Calculated properties

Q: What does PBEsol give for Sr3Se2Te (P-3m1)?
A: The hole mass (harmonic mean over directions) is 0.420 m_e, the shear modulus (Hill average) is 26.48 GPa, the Young's modulus (Hill average) is 65.60 GPa, the elastic constant C11 is 74.80 GPa and the elastic constant C12 is 21.41 GPa.

Task: estimate the PBEsol+D3 result for As2S2Se (R3m) (-1% biaxial strain in the (0001) plane).
Answer: hole mass (harmonic mean over directions) 0.437 m_e

Q: What does SG4 give for SiPtO4 (I41md)?
A: The hole mass (harmonic mean over directions) is 1.599 m_e.

Q: What does PBEsol give for tetragonal ordered ZnSe0.5S0.5 (#115) (2 + 2 superlattice)?
A: The hole mass (harmonic mean over directions) is 0.298 m_e.

Q: What does LDA give for monoclinic MgAlInS2Te2 (#5) (remark: doubtful)?
A: The hole mass (harmonic mean over directions) is 0.598 m_e.

Task: estimate the r2SCAN result for Sr5SeS3Te (Cm).
Answer: hole mass (harmonic mean over directions) 0.527 m_e, highest zone-centre vibration of the computed cell 228.2 cm⁻¹ and energy of mixing from Sr5Se4Te and Sr5S4Te in the I4/m structure 3.282 meV/atom

Q: What does r2SCAN give for triclinic AlIn5SbAs5 (#1) (remark: doubtful: the gap is so narrow that the bands may be inverted)?
A: The hole mass (harmonic mean over directions) is 0.077 m_e.

Task: estimate the LDA result for orthorhombic AlNbO4 (#65).
Answer: hole mass (harmonic mean over directions) 1.573 m_e

Task: estimate the WC result for hexagonal BaPtO3 (#194) (remark: doubtful).
Answer: hole mass (harmonic mean over directions) 1.913 m_e

Q: What does TASK give for C4H6N6O3 (C2/c) (at 1 GPa) (remark: doubtful)?
A: The hole mass (harmonic mean over directions) is 5.367 m_e.

Task: estimate the PBEsol result for GaAl2As3 (P3m1).
Answer: hole mass (harmonic mean over directions) 0.181 m_e

Q: What does GLLB-SC give for zinc-blende BeSe (F-43m) (-3% biaxial strain in the (111) plane, other dimensions held)?
A: The hole mass (harmonic mean over directions) is 0.375 m_e.

Task: estimate the r2SCAN result for AgCuZnSiTe4 (I-4).
Answer: hole mass (harmonic mean over directions) 0.180 m_e

Task: estimate the r2SCAN result for tetragonal K3In2Br5 (#139) (-3.6% biaxial strain in the (100) plane, other dimensions held).
Answer: hole mass (harmonic mean over directions) 0.397 m_e, energy relative to the unstrained cell 13.43 meV/atom and mean in-plane stress, positive in tension -1.744 GPa

Task: estimate the PBEsol result for RbNa2Au3BiP (R3m) (remark: doubtful: the gap is so narrow that the bands may be inverted).
Answer: hole mass (harmonic mean over directions) 0.104 m_e

Task: estimate the HSE06 result for rhombohedral Na2SrGeCl6 (#146) (remark: doubtful).
Answer: hole mass (harmonic mean over directions) 3.375 m_e

Task: estimate the EV93 result for rhombohedral Na2PbGeCl6 (#146).
Answer: hole mass (harmonic mean over directions) 1.390 m_e

Task: estimate the PBEsol result for monoclinic MgB2SeS3 (#8).
Answer: hole mass (harmonic mean over directions) 0.549 m_e, shear modulus (Hill average) 22.81 GPa, Young's modulus (Hill average) 57.14 GPa, highest zone-centre vibration of the computed cell 775.7 cm⁻¹, energy of mixing from MgB2S4 and MgB2Se4 in the I4/m structure 2.501 meV/atom and Poisson's ratio (Hill average) 0.253

Task: estimate the MGGAC result for Sr2Te3 (P-1) (remark: doubtful).
Answer: hole mass (harmonic mean over directions) 0.786 m_e

Q: What does HLE17 give for KNaAg2Te2 (P-3m1)?
A: The hole mass (harmonic mean over directions) is 0.280 m_e.

Task: estimate the PBEsol result for orthorhombic K2TlPO4 (#44) (-0.75% biaxial strain in the (001) plane) (remark: doubtful).
Answer: hole mass (harmonic mean over directions) 1.260 m_e

Task: estimate the TASK result for monoclinic HfH2SeS (#12) (remark: doubtful).
Answer: hole mass (harmonic mean over directions) 0.360 m_e

Task: estimate the PBEsol result for tetragonal Ba2OTe (#129).
Answer: hole mass (harmonic mean over directions) 0.675 m_e

Task: estimate the mBJ result for high-temperature hexagonal BaAl2O4 (+2.4% biaxial strain in the (0001) plane) (remark: doubtful).
Answer: hole mass (harmonic mean over directions) 3.175 m_e

Task: estimate the LDA result for tetragonal Cu2InBSe4 (#82).
Answer: hole mass (harmonic mean over directions) 0.184 m_e

Task: estimate the r2SCAN result for CuSc4AlTe8 (P-42m).
Answer: hole mass (harmonic mean over directions) 1.234 m_e

Q: What does r2SCAN give for monoclinic Cs2RbKCd4P4 (#12)?
A: The hole mass (harmonic mean over directions) is 0.136 m_e and the energy of mixing from CsKCd2P2 and CsRbCd2P2 in the P-3m1 structure is 2.027 meV/atom.

Task: estimate the AK13 result for tetragonal Mg2GeSiSb4 (#82).
Answer: hole mass (harmonic mean over directions) 0.243 m_e

Task: estimate the mBJ result for rhombohedral LuGaB2O6 (#148).
Answer: hole mass (harmonic mean over directions) 2.148 m_e

Task: estimate the r2SCAN+D3(BJ) result for triclinic C9H5N (#2) (+1.5% biaxial strain in the (001) plane) (remark: doubtful).
Answer: hole mass (harmonic mean over directions) 2.692 m_e

Task: estimate the HSE06 result for tetragonal RbScF2BrCl (#139).
Answer: hole mass (harmonic mean over directions) 1.585 m_e, shear modulus (Hill average) 20.68 GPa, Young's modulus (Hill average) 53.12 GPa, highest zone-centre vibration of the computed cell 555.2 cm⁻¹, energy of mixing from RbScF2Cl2 and RbScF2Br2 in the P4/mmm structure 4.652 meV/atom and Poisson's ratio (Hill average) 0.284

Q: What does PBEsol+D3(BJ)+U give for tetragonal Mg2CdZnSe4 (#121)?
A: The hole mass (harmonic mean over directions) is 0.348 m_e.